Q: What does r2SCAN+rVV10 give for monoclinic C8H12CuN2O8S2 (P2_1/c, monoclinic)?
A: The V/N is 9.7 Å3/atom.

Q: What does r2SCAN+rVV10 give for trigonal VW2Se2S4 (P3m1, trigonal)?
A: The V/N is 19.4 Å3/atom.

Task: estimate the DFT (r2SCAN) result for LuCuO2 (R-3m).
Answer: V/N 14.5 Å3/atom

Task: estimate the DFT (r2SCAN) result for hexagonal CsLuAu2Sb2 (P6_3/mmc, hexagonal).
Answer: V/N 30.2 Å3/atom

Q: What does MACE-MPA-0 (machine-learned potential) give for monoclinic SnGe2 (C2/m, monoclinic)?
A: The V/N is 27.0 Å3/atom.

Task: estimate the DFT (r2SCAN) result for orthorhombic Cs2SnF4 (Fmm2, orthorhombic).
Answer: V/N 25.2 Å3/atom

Task: estimate the DFT (LDA) result for cubic Sc3Sn (Pm-3m, cubic).
Answer: V/N 21.0 Å3/atom

Q: What does DFT-PBEsol give for BaCuCrS3 (P21/m)?
A: The V/N is 19.4 Å3/atom.

Task: estimate the r2SCAN+rVV10 result for orthorhombic Li5MgSbTe2 (Imm2, orthorhombic).
Answer: V/N 23.3 Å3/atom

Task: estimate the DFT (r2SCAN) result for orthorhombic Y11Pd4Al9 (Cmmm, orthorhombic).
Answer: V/N 22.6 Å3/atom

Task: estimate the hybrid DFT (HSE06) result for tetragonal GdTb(PO4)2 (I-4m2, tetragonal).
Answer: V/N 12.3 Å3/atom

Q: What does DFT (r2SCAN) give for rhombohedral ordered In0.25Ga0.75P0.75As0.25 (R3m, rhombohedral)?
A: The V/N is 22.2 Å3/atom.

Q: What does DFT (r2SCAN) give for monoclinic Sr4CaSi2 (P2_1/m, monoclinic)?
A: The V/N is 35.1 Å3/atom.

Task: estimate the r2SCAN+rVV10 result for orthorhombic LaLu3Cr4C2Si4 (Amm2, orthorhombic).
Answer: V/N 15.9 Å3/atom

Q: What does PET-OMat-S (machine-learned potential) give for orthorhombic ordered Sc0.25Ga0.25Al0.5N (Cmmm, orthorhombic) (external pressure of 4 GPa)?
A: The V/N is 9.5 Å3/atom.

Q: What does DFT (r2SCAN) give for monoclinic NaTlTiO3 (C2/c, monoclinic)?
A: The V/N is 14.8 Å3/atom.